DFT results

Task: estimate the r2SCAN+rVV10 result for hexagonal Ca2 Cl6 Pb1 (space group #189).
Answer: volume of the conventional unit cell (9 atoms) 210.7 Å³ and volume per atom 23.41 Å³

Q: What does PET-OMAD-S (machine-learned potential) give for B2NP (space group R-3m)?
A: The volume of the conventional unit cell (hexagonal axes) is 91.38 Å³ and the number of atoms in the cell is 12.

Task: estimate the DFT (r2SCAN) result for tetragonal Cl5 Cs2 I1 Te1 (space group #107).
Answer: volume of the conventional unit cell (Z = 2) 640.1 Å³

Q: What does DFT (PBE) give for TiPtSi (space group F-43m)?
A: The volume of the conventional unit cell is 205.6 Å³ and the number of formula units Z is 4.

Task: estimate the DFT (r2SCAN) result for monoclinic Ga6 Rh1 (space group #15).
Answer: volume of the conventional unit cell (Z = 4) 456.1 Å³

Q: What does DFT (PBEsol) give for Al4AsPSb2 (space group C2)?
A: The volume of the conventional unit cell (16 atoms) is 402.7 Å³ and the volume per atom is 25.17 Å³.

Q: What does PBE+D3(BJ) give for rhombohedral ordered AlAs₀.₅Sb₀.₅ (space group #160)?
A: The volume of the conventional unit cell (hexagonal axes) is 310.7 Å³ and the number of atoms in the cell is 12.

Task: estimate the DFT (r2SCAN) result for monoclinic Ba1 N3 W1 (space group #3).
Answer: volume of the conventional unit cell 185.7 Å³, number of formula units Z 2 and volume per atom 18.57 Å³

Q: What does DFT (r2SCAN) give for triclinic O4 Sc1 Y1 (space group #2)?
A: The volume of the conventional unit cell (12 atoms) is 140.3 Å³.

Q: What does DFT (PBEsol) give for pyrite PdSe₂?
A: The volume of the conventional unit cell (12 atoms) is 232.9 Å³.

Q: What does GFN1-xTB (tight binding) give for triclinic ordered PbSe₀.₁₂₅S₀.₁₂₅Te₀.₇₅ (space group #2)?
A: The volume of the conventional unit cell (16 atoms) is 455.6 Å³ and the volume per atom is 28.47 Å³.

Q: What does DFT (PBEsol) give for cubic Co1 Cu1 (space group #227)?
A: The volume of the conventional unit cell is 350.5 Å³ and the number of atoms in the cell is 32.

Q: What does DFT (PBEsol) give for GeSc2Te4 (space group Fmmm)?
A: The volume of the conventional unit cell (Z = 4) is 773.4 Å³.

Q: What does PET-OMat-S (machine-learned potential) give for hexagonal Ca1 Ta1 Te3 (space group #194)?
A: The volume of the conventional unit cell is 300.6 Å³, the number of atoms in the cell is 10 and the volume per atom is 30.06 Å³.

Q: What does r2SCAN+rVV10 give for orthorhombic Al1 Ge1 I1 (space group #63)?
A: The volume of the conventional unit cell (12 atoms) is 362.4 Å³.

Q: What does DFT (r2SCAN) give for orthorhombic Ga1 Si1 Sr1 (space group #47)?
A: The volume of the conventional unit cell is 143.3 Å³ and the number of atoms in the cell is 6.

Q: What does PW91 give for tetragonal ordered CsSnCl₁.₅Br₁.₅ (space group #115)?
A: The volume of the conventional unit cell (10 atoms) is 389.9 Å³.

Task: estimate the PET-OMat-S (machine-learned potential) result for tetragonal La1 Ni2 P2 (space group #139).
Answer: volume of the conventional unit cell 155.7 Å³ and number of formula units Z 2

Task: estimate the DFT (PBEsol) result for tetragonal In6 La1 Li1 (space group #123) (remark: doubtful: the k-mesh, or the interpolation on it, may be too coarse).
Answer: volume of the conventional unit cell 193.7 Å³, number of atoms in the cell 8 and volume per atom 24.22 Å³

Q: What does optB88-vdW give for orthorhombic ordered SrMgSe₀.₅S₁.₅ (space group #25)?
A: The volume of the conventional unit cell (8 atoms) is 194.3 Å³.

Q: What does HSE12 give for AgIn5 (space group I4/mcm)?
A: The volume of the conventional unit cell (24 atoms) is 601.4 Å³ and the volume per atom is 25.06 Å³.

Q: What does DFT (PBEsol) give for monoclinic Al6 Nb1 Ti4 W1 (space group #12)?
A: The volume of the conventional unit cell is 375.7 Å³ and the number of formula units Z is 2.

Q: What does DFT (PBEsol) give for hexagonal C1 Si1 (space group #194)?
A: The volume of the conventional unit cell (4 atoms) is 33.41 Å³.

Task: estimate the DFT (PBEsol) result for VO2 (space group Fm-3m).
Answer: volume of the conventional unit cell (12 atoms) 103.6 Å³ and volume per atom 8.635 Å³

Task: estimate the DFT (PBE) result for monoclinic ordered Sn₀.₅Ge₁.₅SiN₄ (space group #6).
Answer: volume of the conventional unit cell (14 atoms) 176.4 Å³

Task: estimate the SevenNet-l3i5 (machine-learned potential) result for SnPbC2Si8 (space group P1).
Answer: volume of the conventional unit cell (12 atoms) 224.3 Å³

Task: estimate the DFT (r2SCAN) result for YPt2Cd (space group Fm-3m).
Answer: volume of the conventional unit cell 306.6 Å³ and number of formula units Z 4

Task: estimate the PBE+D3(BJ) result for trigonal Se (space group #152).
Answer: volume of the conventional unit cell 73.34 Å³ and number of atoms in the cell 3

Task: estimate the WC result for LuCuSi (space group P63mc).
Answer: volume of the conventional unit cell 100.5 Å³ and number of formula units Z 2

Task: estimate the hybrid DFT (HSE06) result for trigonal ordered AlSi₀.₅Ge₀.₅O₃ (space group #157).
Answer: volume of the conventional unit cell (10 atoms) 111.9 Å³ and volume per atom 11.19 Å³

Q: What does DFT (PBEsol) give for CdO (space group F-43m)?
A: The volume of the conventional unit cell (Z = 4) is 130.6 Å³ and the volume per atom is 16.32 Å³.

Q: What does r2SCAN+rVV10 give for hexagonal Ir1 S4 Sn1 (space group #194)?
A: The volume of the conventional unit cell (12 atoms) is 243.6 Å³.